Simulation summary

AgCu2AsTe4 (I-42m) was studied in PET-MAD-S 1.6 (machine-learned potential), where its frequency of the lowest Γ-point optical mode (negative values denote imaginary frequencies) equals 40.07 cm-1.
Within DFT-r2SCAN, MgPt6Zn8 (R-3) is found to have a volume per atom of 16 A^3/atom.
A neutral As self-interstitial (As<sub>i</sub>) in Fr<sub>3</sub>As (francium arsenide) (No. 194) (24-site supercell) was studied in DFT-r2SCAN, where its largest displacement of a host atom equals 0.510 angstrom.
LiFeF6 (R-3) was studied in MS-PBEl, where its theoretical bandgap energy equals 2.0 eV.
Within r2SCAN+rVV10, a rhombohedral YOF(0001)/cubic NiSi<sub>2</sub>(111) stack (remark: this method missed its lab check) is found to have an out-of-plane static dielectric constant of the film of 11.3.
Within r2SCAN+rVV10, H<sub>8</sub>MnN<sub>4</sub>S<sub>4</sub>Sb<sub>2</sub> (No. 15) is found to have an energy above the convex hull of 109 meV atom⁻¹, a cohesive energy E<sub>c</sub> of 3.42 eV atom⁻¹, a ρ of 3.28 g/cm3 and a DFT+SOC formation energy of -0.302 eV atom⁻¹.
Within MS-B86bl, Mg<sub>3</sub>Se<sub>2</sub>Te<sub>2</sub>Zn (No. 25) (remark: doubtful: it includes the strain energy of another functional's geometry) is found to have an E<sub>form</sub> of -0.9 eV atom⁻¹.
Within DFT-PBEsol, ordered Cd<sub>0.75</sub>Zn<sub>0.25</sub>Se (No. 160) is found to have a c<sub>13</sub> of 38.28 GPa, a c<sub>33</sub> of 92.47 GPa, a c<sub>44</sub> of 14.96 GPa, a Voigt-Reuss-Hill Poisson ratio ν<sub>VRH</sub> of 0.355, a polycrystalline longitudinal sound velocity of 3.711 km/s and a shear sound speed (polycrystalline) of 1.757 km/s.
A substitutionally disordered alloy of Ge(Se<sub>1−x</sub>S<sub>x</sub>)<sub>2</sub> (x = 0.75) (No. 122) was studied in DFT-HSE06, where its theoretical fundamental gap including spin–orbit effects equals 2.97 eV.
IrNiGe<sub>2</sub> (iridium nickel germanide) (No. 26) was studied in PET-OMat-S (machine-learned potential), where its Voigt–Reuss–Hill shear modulus equals 61.47 GPa, its Young's modulus E in the Hill approximation equals 162.2 GPa, its Voigt-Reuss-Hill Poisson ratio ν<sub>VRH</sub> equals 0.320, its polycrystalline longitudinal sound velocity equals 4.572 km/s, its shear sound speed (polycrystalline) equals 2.355 km/s and its Debye temperature derived from elastic moduli equals 319.5 K.
Within r2SCAN+rVV10, CuPt<sub>2</sub>F<sub>12</sub> (copper platinum fluoride) (No. 2) (evaluated at temperature T = 300 K) is found to have a phonon thermal conductivity in the a direction inside one 100 nm grain of 1.9 W/(m·K), a lattice thermal conductivity along the b axis within a single 100 nm grain of 2.2 W/(m·K) and a lattice contribution to the thermal conductivity along c within one grain of size 100 nm of 1.1 W/(m·K).
Within DFT-r2SCAN, KBi3O4Br2 (Amm2) is found to have an absolute value of the nuclear quadrupole coupling constant of oxygen of 4.70 MHz and a highest-frequency O NQR line of 1.40 MHz.
Within DFT-r2SCAN, As<sub>2</sub>GaSe<sub>3</sub>Y<sub>6</sub> (No. 12) (remark: metallic, and in good metals electrons carry most of the heat) is found to have a B/G of 1.56, a longitudinal sound velocity of 5.01 km/s, a shear sound velocity of 2.95 km/s, an average sound velocity of 3.27 km/s, a Debye temperature (Θ<sub>D</sub>) of 334 K and a minimum lattice contribution to the thermal conductivity of 0.72 W/(m·K).
Cu<sub>2</sub>TcI<sub>6</sub> (copper technetium iodide) (No. 148) was studied in r2SCAN+rVV10, where its Curie-Weiss temperature θ<sub>CW</sub> equals -146 K.
Within DFT-r2SCAN, TlSmW<sub>2</sub>O<sub>8</sub> (thallium samarium tungsten oxide) (No. 15) is found to have a C11 of 136 GPa, a C12 of 72.3 GPa, a C13 of 70.9 GPa, a C22 of 177 GPa, a C23 of 92.5 GPa and a C33 of 166 GPa.
an orthorhombic Ru<sub>5</sub>Si<sub>3</sub>(110)/cubic Co<sub>2</sub>FeAl(110) stack was studied in r2SCAN+rVV10, where its work per unit area to separate the interface into two free surfaces equals 4.89 J m⁻², its minimum interfacial distance equals 2.30 angstrom and its contact potential difference equals -0.0336 eV.
N-type carriers in La<sub>3</sub>BiTe<sub>3</sub> (lanthanum bismuth telluride) (No. 148) was studied in HSE06 + SOC, where its S at carrier concentration 1e+18 cm⁻³ and T = 300 K equals -437 μV K⁻¹, its S at carrier concentration 1e+19 cm⁻³ and T = 300 K equals -246 μV K⁻¹, its S at carrier concentration 1e+20 cm⁻³ and T = 300 K equals -93 μV K⁻¹ and its S at carrier concentration 1e+21 cm⁻³ and T = 300 K equals -34 μV K⁻¹.
Within evGW0@PBEsol, BaPd2S4 (P21/m) (-0.8% biaxial strain in the (001) plane) is found to have a theoretical min. direct gap of 1.704 eV.
AtBrCa (No. 12) was studied in r2SCAN+rVV10, where its average partial charge on calcium by Bader partitioning equals 1.53 e, its average partial charge on astatine by Bader partitioning equals -0.72 e and its average partial charge on bromine by Bader partitioning equals -0.80 e.
Within r2SCAN+rVV10 with HSE06 band edges, TiAl(101) in contact with ZrO<sub>2</sub>(001) (baddeleyite structure) is found to have an E<sub>c</sub> − E<sub>F</sub> at the interface of 0.93 eV.
Within r2SCAN + SOC, Na<sub>6</sub>CrCl<sub>8</sub> (sodium chromium chloride) (No. 139) is found to have a magnetocrystalline anisotropy constant of 0.16 MJ/m³, a MCA energy of 0.36 meV per magnetic atom and a spin part of the magnetisation of 0.13 T.
Within DFT-r2SCAN, the Ca-Pd-In compound CaPdIn<sub>5</sub> (No. 123) is found to have a ρ(300 K) of 13 micro-ohm cm.
Within r2SCAN+rVV10 with HSE06 band edges, a Tl self-interstitial (Tl<sub>i</sub>) in Rb<sub>3</sub>Tl<sub>2</sub>I<sub>5</sub> (rubidium thallium iodide) (No. 12) is found to have a transition level ε(+/0) measured from the VBM of 2.52 eV, a transition level ε(+/0) measured down from the CBM of 1.28 eV and a transition level ε(0/-) measured from the VBM of 3.17 eV.
SrGaGeH (P3m1) was studied in DFT-r2SCAN, where its average on-site harmonic force constant for strontium equals 71 N/m, its average on-site harmonic force constant for gallium equals 143 N/m, its average on-site harmonic force constant for germanium equals 128 N/m and its average on-site harmonic force constant for hydrogen equals 60 N/m.
KS<sub>2</sub> (potassium sulfide) (No. 122) was studied in r2SCAN+rVV10, where its energy above the convex hull equals 9 meV atom⁻¹, its cohesive energy E<sub>c</sub> equals 3.18 eV atom⁻¹ and its ρ equals 2.06 g/cm3.
Within DFT-r2SCAN, the Ca-Ag-Sn compound Ca<sub>2</sub>AgSn (No. 123) is found to have a C11 of 87.0 GPa, a C12 of 12.8 GPa, a C13 of 29.8 GPa, a C33 of 69.5 GPa, a C44 of 31.6 GPa and a C66 of 14.2 GPa.
The complex formed by a B substitutional on Ge and a vacant Ge site (B<sub>Ge</sub>–Va<sub>Ge</sub>) in zinc-blende Si<sub>0.5</sub>Ge<sub>0.5</sub> (No. 216) (chemically ordered alloy) was studied in DFT-HSE06 (remark: B_Ge–v_Ge(+1) can rearrange into a lower defect; B_Ge–v_Ge(0) can rearrange into a lower defect; at or just beyond a band edge in HSE06), where its transition level ε(+/0) measured from the VBM equals 0.00 eV and its transition level ε(+/0) measured down from the CBM equals 1.10 eV.
Ba<sub>8</sub>Ca<sub>2</sub>F<sub>23</sub>Li<sub>6</sub>N (No. 139) was studied in DFT-r2SCAN, where its volume per atom equals 14 A^3/atom.
Within r2SCAN+rVV10, Tl<sub>2</sub>AgU<sub>2</sub>Se<sub>6</sub> (thallium silver uranium selenide) (No. 12) is found to have a ρ of 7.36 g/cm3.
Within DFT-r2SCAN, the Fe-Cu-Zn compound FeCuZn<sub>4</sub> (No. 12) is found to have a Fe 3d partial density of states at the Fermi level per eV per Fe atom of 0.74, a Cu 3d partial density of states at the Fermi level per eV per Cu atom of 0.057 and a Zn 3d partial density of states at the Fermi level per eV per Zn atom of 0.008.
Within DFT-PBEsol, the Pd-Cu compound PdCu<sub>2</sub> (No. 12) (uniaxial ε_[100] = +2.4%, ε<sub>⊥</sub> = 0) is found to have a frequency of the lowest Γ-point optical mode (negative values denote imaginary frequencies) of 102.9 cm-1.
Within r2SCAN+rVV10, the Rh-Bi compound Rh<sub>5</sub>Bi<sub>8</sub> (No. 12) is found to have a volume per atom of 24 A^3/atom.